Computed values

formula  space group  system  method  remark  result
tetragonal BiCrTiO6  #102  -  r²SCAN+U shifted to the HSE06 gap  -  calculated onset energy in excess of the band gap Eg 0.31 eV; optical absorption edge at 10 μm⁻¹ (direct transitions only) 3.22 eV; direct contribution to the absorption coefficient at 589 nm 0.17 per μm; photovoltaic efficiency limit of a 0.5 μm film from direct optical transitions 15.3 %
UOs4P12  Im-3  -  r2SCAN  -  N(EF) 0.040 per eV per atom
rhombohedral PdPt2Cu  #166  -  r2SCAN  -  calculated Eg^SOC 0.00 eV
NaHgSbS4  I-4  -  evGW0@r²SCAN  -  calculated minimum direct band gap 3.327 eV
monoclinic MnPaNpO6  #14  -  r²SCAN+U  -  number of electrons in occupied 3d states per Mn atom 5.1; occupied Mn 3d band center relative to the valence band maximum -2.19 eV; number of electrons in occupied 6d states per Pa atom 1.5; occupied Pa 6d band center relative to the valence band maximum -3.96 eV; number of electrons in occupied 5f states per Pa atom 1.4; occupied Pa 5f band center relative to the valence band maximum -2.51 eV
rhombohedral Ba3FeRuO8  #160  -  WC  -  net magnetic moment μ 0.40 Bohr magnetons per atom
tetragonal Rb2MgI2Cl2  #139  -  r²SCAN+rVV10  -  hull distance 0.0 meV/atom; energy of cohesion 3.23 eV atom⁻¹; density 3.74 g cm⁻³; formation energy E_f calculated with spin–orbit coupling (SOC) -1.936 eV atom⁻¹
tetragonal BaCaSe2  #129  -  r²SCAN+rVV10  -  minimum Ca–Se interatomic distance 2.88 Å; minimum Ba–Se interatomic distance 3.17 Å
a-Si42.86N57.14  -  H in an interstitial position, ⟨…⟩ over sites  HSE06  this method missed its lab check in oxides; a learned potential made the glass; only 3 of 12 sites gave a value  vertical charge transition level above the VBM, charge 0 to -1 3.12 eV; E_CBM − ε_vert(0→-1) 1.11 eV
Ba3AlO4  Pnma  at 300 K  r2SCAN  -  cubic-to-harmonic force ratio in percent at classical thermal displacements 19; percent of heat-carrying phonon scattering due to four-phonon processes 9; 100 × κC/(κP + κC) 16
Sc3Rh5Si2  P4/mbm  -  r2SCAN  -  ε2^inter(0.5 eV) 76; ε2^inter(0.75 eV) 41; ε2^inter(1 eV) 26; ε2^inter(1.25 eV) 19; ε2^inter(1.5 eV) 16; ε2^inter(2 eV) 13
rhombohedral Mg2HgZnSe4  #160  -  PET-OMat-S (machine-learned potential)  -  bulk modulus K 46 GPa
Rb2Al2O(PO4)2  P-1  -  r2SCAN  -  effective electron mass at 8° to the b* axis 0.46 m₀; me* (20° from [10−1]) 0.50 m₀; me* (9° from [101]) 0.51 m₀
As2SeS2  P21/c  electrons  HSE06+SOC  -  thermopower at 900 K for a doping level of 1e+18 cm⁻³ -586 μV/K; thermopower at 900 K for a doping level of 1e+19 cm⁻³ -388 μV/K; thermopower at 900 K for a doping level of 1e+20 cm⁻³ -198 μV/K; thermopower at 900 K for a doping level of 1e+21 cm⁻³ -62 μV/K
trigonal Y3Rh9B2As  #164  -  r2SCAN  -  (ρλ)_max (worst transport axis) 27.1 ×10⁻¹⁶ Ω m²
rhombohedral ZnMnTeSe  #160  -  r²SCAN+rVV10  without LO-TO splitting  maximum zone-center phonon frequency (no LO-TO splitting) 214 cm^-1
orthorhombic MgZnS2  #26  -  r2SCAN  signs depend on the cell's orientation  clamped-ion electro-optic coefficient r33 -0.69 pm/V; clamped-ion electro-optic coefficient r42 0.38 pm/V; clamped-ion electro-optic coefficient r13 0.32 pm/V; clamped-ion electro-optic coefficient r23 0.39 pm/V; clamped-ion electro-optic coefficient r51 0.32 pm/V
MnPdRhSe4  Cm  -  r2SCAN  -  elastic stiffness C44 34.6 GPa; elastic stiffness C55 28.8 GPa; elastic stiffness C66 24.3 GPa; elastic stiffness C15 -12.5 GPa; elastic stiffness C25 -0.8 GPa; elastic stiffness C35 -6.9 GPa
Bi2GaTaO7  Imma  -  r2SCAN  -  number of electrons in occupied 4p states per Ga atom 0.7; occupied Ga 4p band center relative to the valence band maximum -3.71 eV; number of electrons in occupied 5d states per Ta atom 2.3; occupied Ta 5d band center relative to the valence band maximum -4.38 eV; number of electrons in occupied 2p states per O atom 5.0; occupied O 2p band center relative to the valence band maximum -2.84 eV
orthorhombic dicobalt carbide  #60  with the lattice vectors of Co2N  r2SCAN  -  bulk modulus K 293 GPa
MgZnSn  F-43m  -  r2SCAN  -  elastic stiffness C11 88.8 GPa; elastic stiffness C12 41.4 GPa; elastic stiffness C44 35.9 GPa
orthorhombic BeGeN2  #26  -  a fit to the RPA's screening (on r²SCAN's bands)  -  inverse screening radius 1.47 Å⁻¹
trigonal Ca2PbCl6  #162  -  r²SCAN shifted to the HSE06 gap+SOC  -  ordinary index no at 589 nm (E ⊥ c) 1.87; n (E ∥ c, λ = 589 nm) 1.84
orthorhombic CeIn2  #74  -  r2SCAN  -  absorption cross section per particle volume (C_abs/V) for a small sphere immersed in water, 400 to 700 nm 14 μm²/μm³; absorption cross section per particle volume (C_abs/V) for a small sphere immersed in water, 700 to 1350 nm 4.9 μm²/μm³